Q: What does r²SCAN+rVV10 give for a bilayer with bismuth tellurobromide on top of platinum diselenide?
A: The binding energy per unit area is 11.52 meV/Å^2 and the vdW gap width is 3.405 angstrom.

Task: estimate the HSE result for BaAg2ZnF8 (P-1).
Answer: calculated E_gap 2.84 eV

Task: estimate the r²SCAN result for a (510)-oriented monoclinic Ti₅N₂ surface (C2/c, #15).
Answer: workfunction 4.12 eV

Task: estimate the r²SCAN result for LaZnPO (P4/nmm).
Answer: Zn NQCC (absolute value) 1.18 MHz, highest Zn NQR frequency 0.355 MHz, principal EFG component Vzz at the P site -1.11 ×10²¹ V/m², EFG asymmetry (P) 0.00, principal EFG component Vzz at the O site 0.76 ×10²¹ V/m² and EFG asymmetry (O) 0.00

Q: What does HSE give for Zn vacancy in ZnAlON (Pmc21)?
A: The acceptor ionization energy (0/1-) is 1.51 eV, the (0/1-) defect level below the bottom of the conduction band is 1.93 eV, the (1-/2-) defect level above the top of the valence band is 2.13 eV and the (1-/2-) defect level below the bottom of the conduction band is 1.31 eV.

Q: What does PBEsol with spin–orbit coupling give for orthorhombic ThPt (Cmcm, #63)?
A: The (1/ρ)(dρ/dT) at 300 K is 0.34 % per K, the electrical resistivity at 77 K is 4.0 micro-ohm cm, the 8 nm wire resistivity at 300 K along the best of three axes is 28 micro-ohm cm, the current-weighted carrier mean free path ℓ (300 K) is 8.0 nm, the Drude lifetime τD at T = 300 K is 13 fs and the electronic part of the thermal conductivity at 300 K derived from the electrical resistivity via the W–F law is 40 W/(m K).

Task: estimate the r²SCAN result for tetragonal FeCo₂PdN (P4/mmm, #123).
Answer: enthalpy of formation -0.10 eV atom⁻¹

Q: What does r²SCAN give for a neutral Mg-site vacancy (VMg) in hexagonal SmMgPt (P6̄2m, #189) (Mg-rich)?
A: The formation energy before geometry optimization is 1.59 eV and the net magnetic moment change without the 4f contribution is 0.0 Bohr magnetons.

Q: What does SevenNet-0 (machine-learned potential) give for Ir5Pt (Cmmm)?
A: The lowest optical phonon frequency at Γ (imaginary shown as negative) is 39.47 cm^-1.

Q: What does r²SCAN with HSE06 band edges give for a P-on-In antisite defect (PIn) in luzonite-type In₀.₂₅Ga₀.₇₅P?
A: The 300 K emission peak width (FWHM) for capture of a VBM hole by the +1 charge state is 0.29 eV.

Q: What does r²SCAN+rVV10 give for 1T-ZrSe₂ (P3̄m1, #164)?
A: The temperature derivative of thermal pressure in the a direction at 300 K is 1.8 MPa/K, the thermal pressure coefficient along the b axis at 300 K is 1.8 MPa/K and the thermal pressure coefficient along the c axis at 300 K is 0.93 MPa/K.

Task: estimate the r²SCAN result for Ni3Ir (Pnma).
Answer: orbital-resolved DOS at EF for Ni 3d (eV⁻¹ per Ni atom) 0.94 and orbital-resolved DOS at EF for Ir 5d (eV⁻¹ per Ir atom) 0.78

Q: What does r²SCAN with HSE06 band edges give for AuGa₂ deposited on AlGaAs₂(110) (remark: this method failed a lab check: a barrier's change between two contacts on one III–V crystal; this method failed a lab check: a barrier's change between two nitrides or other such compounds on Si or Ge)?
A: The barrier height ΦBn is 1.10 eV and the barrier height ΦBp is 0.64 eV.

Q: What does GGA-PBEsol give for monoclinic C₃H₉Br₂ITe (C2/c, #15)?
A: The enthalpy of formation is -0.22 eV atom⁻¹.

Q: What does r²SCAN give for a (100)-oriented spinel LiTi₂O₄ surface?
A: The surface formation energy is 1.12 J/m^2.

Q: What does HSE give for Ca incorporated on the Ba sublattice (CaBa) in orthorhombic Ba₂Au₄Ga₃Sb (C222, #21) (on 1 of 6 sublattice sites)?
A: The density of electronic states g(E) within roughly 0.4 eV on either side of the Fermi level is 0.394 states/eV per atom.

Task: estimate the HSE result for trigonal ordered Sc₀.₂₅Al₀.₇₅N (P3m1, #156) (-2% (0001) biaxial strain).
Answer: calculated lowest direct band-gap energy E_dir 4.137 eV

Q: What does r²SCAN with HSE06 band edges give for C on As's site in Ta4Co5As5 (I-4) (site 8g at 0.09 0.21 0.75)?
A: The 300 K emission peak width (FWHM) for capture of a VBM hole by the -1 charge state is 0.29 eV.

Task: estimate the r²SCAN result for tetragonal SrVCoAs₂ (I4̄m2, #119).
Answer: n(V 3d) per atom summed over filled states 4.0, EF-referenced center of mass of the occupied V 3d partial DOS -1.96 eV, n(Co 3d) per atom summed over filled states 7.8, EF-referenced center of mass of the occupied Co 3d partial DOS -2.33 eV, n(As 4s) per atom summed over filled states 1.7 and EF-referenced center of mass of the occupied As 4s partial DOS -11.44 eV

Q: What does r²SCAN give for orthorhombic Ca₂NbWN₅ (Cmc2₁, #36) (remark: without LO-TO splitting)?
A: The highest-frequency Γ mode without LO–TO splitting is 940 cm^-1.

Q: What does HSE give for Al on Hf's site next to a vacancy of O in monoclinic HfO2 (P21/c) (remark: shallow levels aren't counted)?
A: The highest stable charge state q_max is 2 e and the q_min (most negative stable charge) is -2 e.

Q: What does r²SCAN+U give for tetragonal Ba₂CuRuO₆ (I4/mmm, #139)?
A: The DOS(EF) is 0.51 per eV per atom.

Task: estimate the CHGNet 0.3.0 (machine-learned potential) result for tetragonal Fe₅NiGa₂ (I4/mmm, #139) (-2% (100) biaxial strain) (remark: without LO-TO splitting).
Answer: highest-frequency Γ mode without LO–TO splitting 224 cm^-1

Task: estimate the r²SCAN result for monoclinic La₃Mg₇Pd₄ (C2/m, #12).
Answer: bare Drude plasma energy 3.34 eV, minimum unscreened ħω_p over polarizations 2.38 eV, ħω of the lowest plasmon 11.21 eV, plasmonic quality factor −ε1/ε2 at 633 nm 0.72, solar absorptivity of the opaque material 33 % and VLT (10 nm film) 34 %

Q: What does r²SCAN give for Ba3NpZr2O9 (P-3m1)?
A: The spacing between the uppermost valence band and the next one of like spin is 0.00 eV.

Q: What does r²SCAN give for pyrochlore Tl₂Mn₂O₇?
A: The mass per unit volume is 8.61 g/cm³, the energy above the convex hull of competing phases is -21 meV/atom and the E_coh is 4.22 eV atom⁻¹.

Q: What does r²SCAN+rVV10 give for a (110)-oriented tetragonal In₂TeSe₄ surface (I4/m, #87) (terminated by a half layer of Te, with Se beneath, from the bulk band edges)?
A: The E_vac − E_CBM is 4.06 eV.

Q: What does r²SCAN give for Mg2Pt3In (Cmmm)?
A: The ε2 at 3 eV excluding the intraband (Drude) term is 11 and the ε2 at 5 eV excluding the intraband (Drude) term is 6.2.

Q: What does r²SCAN give for Gd3WO6Cl3 (P63/m)?
A: The enthalpy of formation is -3.09 eV atom⁻¹.

Q: What does r²SCAN give for hexagonal BaZnBO₃F (P6̄, #174)?
A: The lowest optical phonon frequency at Γ (imaginary shown as negative) is 119.0 cm^-1, the average high-frequency dielectric constant is 2.900, the long-wavelength refractive index n∞ averaged over polarisation directions is 1.703 and the optical anisotropy Δn (ne − no) is -0.045.

Q: What does r²SCAN give for a (101̄0)-oriented D019 WCo₃ surface (P6₃/mmc, #194)?
A: The surface formation energy is 2.71 J/m^2.

Q: What does HSE give for hexagonal FeB (P6̄m2, #187) (+0.75% (112̄0) biaxial strain) (remark: without LO-TO splitting)?
A: The highest-frequency Γ mode without LO–TO splitting is 634 cm^-1.